[PBEsol] Hg₂SSeTe₂Zn₂ (space group Pmm2, #25): cell volume = 218.6 Å³, number of atoms in the cell = 8
[PBEsol] La2PAs (space group P4/mmm): cell volume = 110.4 Å³, number of atoms in the cell = 4
[r2SCAN] HfO₄Sn (space group P-42₁m, #113): cell volume = 148.3 Å³, number of formula units Z = 2
[PBEsol] Hf₂Mo₃Pt (space group R-3m, #166): cell volume (hexagonal axes) = 311.0 Å³, number of formula units Z = 3
[r²SCAN+U+rVV10] Tl2V2HBr5 (space group Cm): cell volume (Z = 2) = 527.2 Å³
[r²SCAN+D3(BJ)] MoSeTe (space group P-3m1, #164): cell volume (12 atoms) = 274.2 Å³, volume per atom = 22.85 Å³
[r2SCAN] BaO₄Ru (space group P2₁/c, #14): cell volume = 413.8 Å³, number of formula units Z = 4
[rVV10] MoP₃ReTa (space group Amm2, #38): cell volume = 183.0 Å³, number of atoms in the cell = 12
[r2SCAN] GdPdTl (space group P-62m): cell volume (Z = 3) = 203.6 Å³
[r²SCAN+rVV10] SbAs (space group P213): cell volume = 225.1 Å³, number of formula units Z = 4
[PBEsol] Mg₆SSe₅ (space group P31m, #157): cell volume (Z = 1) = 306.0 Å³
[PBE] WC-type niobium nitride: cell volume (Z = 1) = 21.73 Å³
[r²SCAN+D3(BJ)-ATM] Cd₃Se₄TeZn₂ (space group Cm, #8): cell volume = 538.9 Å³, number of formula units Z = 2
[r2SCAN] B₂CaO₆Sr₂ (space group C2/m, #12): cell volume = 276.0 Å³, number of atoms in the cell = 22, volume per atom = 12.55 Å³
[rVV10] MoSe₃TaTe (space group P3m1, #156): cell volume = 140.1 Å³, number of atoms in the cell = 6
[LDA] lithium oxide (Li₂O) (space group Pn-3m, #224): cell volume (Z = 2) = 67.68 Å³
[PET-OMAD-S (machine-learned potential)] B₄Mo₃Ti (space group Pmm2, #25): cell volume (Z = 1) = 81.00 Å³
[r2SCAN] BaCaHf2O6 (space group Amm2): cell volume = 283.6 Å³, number of formula units Z = 2
[HSE06] BiClO₂Sr (space group I4mm, #107): cell volume = 205.0 Å³, number of formula units Z = 2, volume per atom = 20.50 Å³
[PBE] PbI2 (space group Cmce): cell volume (12 atoms) = 607.4 Å³, volume per atom = 50.62 Å³
[HISS] AlAs₃Ga₃N (space group Pmm2, #25): cell volume = 152.8 Å³, number of atoms in the cell = 8
[r²SCAN+U+rVV10] Cl₃InTi (space group C2/m, #12): cell volume = 515.4 Å³, number of formula units Z = 4
[PET-OMat-S (machine-learned potential)] KAg2SbSe4 (space group I-42m): cell volume (Z = 2) = 485.6 Å³
[r²SCAN+rVV10] CuInTe₄Zr (space group Pm, #6): cell volume (14 atoms) = 421.3 Å³